crystal & symmetry & system & functional & remark & result \\
\hline
Ga2BAs3O12 & P63/m & - & r2SCANh & - & computed minimum vertical gap between the valence and conduction bands 5.08 eV; ρ 4.35 g cm⁻³; energy above the convex hull of competing phases 15 meV per atom \\
Nb$_3$Mo$_2$TiC$_3$ & R3, No. 146 & - & HSE06 & - & computed VBM–CBM gap 0.00 eV \\
cubic Sc2O3 & Ia-3 & N on O's site next to a vacancy of Sc & r2SCAN & - & energy of the lowest-lying structure found with net charge -4 and pair distance 3.87 Å, referenced to the closest pair -0.79 eV; energy of the lowest-lying structure found with net charge -4 and pair distance 4.0 Å, referenced to the closest pair -0.69 eV; energy of the lowest-lying structure found with net charge -4 and pair distance 4.41 Å, referenced to the closest pair -0.73 eV \\
Cd$_2$Li$_2$Cs$_2$Se$_3$S & C2, No. 5 & - & PBEsol & - & frequency of the lowest Γ-point optical mode (negative values denote imaginary frequencies) 46.24 cm-1; average electronic part of the relative permittivity 5.207; static refractive index n(0) averaged over directions 2.282 \\
BaGeS3 & P21/c & - & r2SCAN+rVV10 & - & zz component of the Ba electric-field-gradient tensor in its principal axis system -5.30 ×10²¹ V/m²; EFG asymmetry parameter η at the Ba site 0.33; magnitude of C$_Q$(Ba) 30.3 MHz; frequency of the uppermost Ba NQR line 15.4 MHz; zz component of the Ge electric-field-gradient tensor in its principal axis system 8.12 ×10²¹ V/m²; EFG asymmetry parameter η at the Ge site 0.77 \\
Ag4OF2 & I4/mmm & - & r2SCAN & - & volume per atom 16.2 Å³/atom \\
Al$_4$Fe$_3$Mn$_2$ & P$\bar{3}$m1, No. 164 & - & r2SCAN & not an altermagnet & current spin polarization along the optimal direction 0.00 %; maximum altermagnetic splitting ΔE$_{max}$ 0.00 eV; mean altermagnetic band splitting 0.000 eV \\
Pt$_2$MgSc & Cmmm, No. 65 & - & r2SCAN & - & intensity reflection coefficient at 450 nm 49 %; intensity reflection coefficient at 550 nm 64 %; intensity reflection coefficient at 633 nm 69 %; intensity reflection coefficient at 650 nm 70 % \\
NbCu4 & I4/m & - & PET-OMat-S (machine-learned potential) & - & volume per atom 13.2 Å³/atom \\
In$_7$Mg$_2$(10$\bar{1}$0) surface & P$\bar{3}$1m, No. 162 & slab thickness = 10.3 Å & PBEsol & - & computed VBM–CBM gap 0.00 eV \\
KN3H & P1 & - & HSE06 & - & energy above the convex hull of competing phases 37 meV per atom \\
FeZrHfGe$_2$ & C2/m, No. 12 & - & r2SCAN & - & mean Bader charge on hafnium atoms 1.47 e; mean Bader charge on zirconium atoms 1.35 e; mean Bader charge on iron atoms -0.29 e; mean Bader charge on germanium atoms -1.26 e \\
In$_3$Cu$_8$Ag & P3m1, No. 156 & Ge incorporated on the In sublattice (Ge$_\text{In}$) (next to 3 Ag, 12 Cu and 1 In), sublattice concentration 1/9 & r2SCAN & - & cell length a 4.998 Å; cell parameter along the c axis 7.897 Å; doped-site bond distance d$_{avg}$, averaged over the 16 nearest neighbours 2.920 Å; change in average atomic volume -0.471 % \\
Fe$_3$Cr$_2$TiP$_6$O$_{24}$ & P1, No. 1 & - & r2SCAN+U & - & electron effective mass for density of states calculations 4.7 m₀; effective density of states in the conduction band at 300 K 2.5e+20 per cm³; separation between the lowest conduction band and the next one of the same spin 0.06 eV; separation between the spin-up and spin-down conduction band minima 0.30 eV; hole eff. mass 16 m₀; m$_{dh}$* 9.2 m₀ \\
K2PtTeSe & Imm2 & - & r2SCAN+rVV10 & - & zz component of the K electric-field-gradient tensor in its principal axis system 1.05 ×10²¹ V/m²; EFG asymmetry parameter η at the K site 0.83; magnitude of C$_Q$(K) 1.53 MHz; frequency of the uppermost K NQR line 0.849 MHz; zz component of the Te electric-field-gradient tensor in its principal axis system -35.0 ×10²¹ V/m²; EFG asymmetry parameter η at the Te site 0.36 \\
PdRh$_4$Mo$_5$ & P4/mmm, No. 123 & - & r2SCAN & - & volume per atom 14.6 Å³/atom \\
chalcopyrite InAgS$_2$ & I$\bar{4}$2d, No. 122 & - & r2SCAN & - & powder SHG coefficient 11.7 pm/V; d$_{max}$ for E(2ω) ∥ E(ω) 15.9 pm/V; Miller's delta 0.065 pm/V \\
CdBi$_4$Se$_7$ & P$\bar{3}$m1, No. 164 & - & r2SCAN+rVV10 & - & Bi–Se nearest-neighbor distance 2.84 Å; Cd–Se nearest-neighbor distance 2.84 Å \\
TlRb$_2$Sb & P2$_1$/m, No. 11 & - & r2SCAN+rVV10 shifted to the HSE06 gap & - & n$_∞$ 3.04; electronic dielectric constant 9.22; refractive index at 589 nm 2.90; birefringence in the long-wavelength limit 1.024; birefringence Δn at 589 nm 1.359; absorption threshold for vertical transitions at α = 1 μm⁻¹ 0.91 eV \\
Al$_3$Cu$_2$Pt & Cmmm, No. 65 & - & r2SCAN & - & mean density of states in a window of roughly ±0.2 eV centred on E$_F$ 0.239 states/eV per atom; isotropically averaged Drude plasma energy 6.630 eV; ⟨ρλ⟩ (orientational average) 12.04 10⁻¹⁶ Ω m² \\
Ir$_2$NiCo & C2/m, No. 12 & - & r2SCAN & - & Co 3d projected DOS at the Fermi level (states/eV per Co atom) 1.13; Ni 3d projected DOS at the Fermi level (states/eV per Ni atom) 0.79; Ir 5d projected DOS at the Fermi level (states/eV per Ir atom) 0.89 \\
AuCs$_5$O$_2$Te & P4/mmm, No. 123 & [001] axis strained uniaxially by +0.75% & r2SCAN & - & volume per atom 39.4 Å³/atom \\
C$_2$H$_{12}$ClNNa$_2$O$_8$P$_2$ & P2$_1$/m, No. 11 & - & r2SCAN+rVV10 & - & modulus of elasticity in shear 14.0 GPa; Young's modulus E 36.4 GPa; Poisson ratio (ν) 0.30; ρ 1.93 g cm⁻³; bulk modulus 29.5 GPa; universal anisotropy index A^U 0.75 \\
Pa$_2$ThK$_3$O$_9$ & P$\bar{3}$m1, No. 164 & - & r2SCAN & - & Pa–O nearest-neighbor distance 2.13 Å; Th–O nearest-neighbor distance 2.28 Å; K–O nearest-neighbor distance 3.09 Å \\
Ba$_2$SiS$_4$ & Ama2, No. 40 & - & r2SCAN+D3(BJ) & - & enthalpy of formation -1.92 eV per atom \\
Ga$_8$Ir$_3$Tm$_3$ & Immm, No. 71 & - & r2SCAN & - & number of 5d electrons per thulium atom in filled states 2.1; occupied Tm 5d band centre relative to E$_F$ -2.90 eV; number of 5d electrons per iridium atom in filled states 8.0; occupied Ir 5d band centre relative to E$_F$ -2.98 eV; number of 4s electrons per gallium atom in filled states 1.0; occupied Ga 4s band centre relative to E$_F$ -7.17 eV \\
ZnPd$_4$Sc$_2$La & R$\bar{3}$m, No. 166 & - & r2SCAN & - & La 5d projected DOS at the Fermi level (states/eV per La atom) 0.98; La 4f projected DOS at the Fermi level (states/eV per La atom) 0.070; Sc 3d projected DOS at the Fermi level (states/eV per Sc atom) 1.02; Pd 4d projected DOS at the Fermi level (states/eV per Pd atom) 0.10; Zn 3d projected DOS at the Fermi level (states/eV per Zn atom) 0.012 \\
Al$_{12}$Mo & Im$\bar{3}$, No. 204 & - & r2SCAN & - & Drude plasma frequency 3.64 eV; rms Fermi velocity ⟨v_F²⟩^(1/2) 5.69 ×10⁵ m/s; figure of merit ρ$_{0λ}$ 22.7 ×10⁻¹⁶ Ω m² \\
Cs$_2$Hg$_3$I$_8$·H$_2$O & Cm, No. 8 & - & r2SCAN+rVV10 & - & enthalpy of formation -0.85 eV per atom \\
Al$_2$Mn$_5$B$_2$ & Cmce, No. 64 & - & r2SCAN & - & minimum B–B interatomic distance 1.79 Å; Mn–B nearest-neighbor distance 2.16 Å; Mn–Al nearest-neighbor distance 2.58 Å \\
FeMn$_3$(013) surface & Pmmm, No. 47 & - & r2SCAN & - & surface formation energy 1.92 J m⁻² \\
CsRb2Au3P2 & R-3m & - & r2SCAN+rVV10 & - & energy above hull (E$_{hull}$) 0.0 meV per atom; cohesive energy E$_c$ 3.20 eV per atom; ρ 6.88 g cm⁻³; formation energy per atom including spin-orbit coupling -0.575 eV per atom \\